Computed values

trigonal InSnSb (P3m1) by Ziman's formula (on r2SCAN's electron-phonon coupling, with PBEsol's spin-orbit correction) => rise of the phonon-limited resistivity with temperature at 300 K in r2SCAN, with any correction for spin-orbit coupling 0.342 % per K
PdGeTe4 (P2/m) by Ziman's formula (on r2SCAN's electron-phonon coupling, with PBEsol's spin-orbit correction) => rise of the phonon-limited resistivity with temperature at 300 K in r2SCAN, with any correction for spin-orbit coupling 0.343 % per K